Simulation summary

r²SCAN gives La2Ag5Al5 [Pmmm] an energy above hull (E_hull) of 0.0 meV/atom, a cohesive energy per atom of 3.74 eV atom⁻¹, a total DOS at the Fermi energy of 0.32 per eV per atom, an unenhanced Sommerfeld coefficient γ of 8.9 mJ/(mol K²) and a ρ of 6.59 g cm⁻³.